With PBE+D3, we obtain for cubic CsRbAgInBr6 (F-43m) a volume of the conventional unit cell (40 atoms) of 1354 Å³.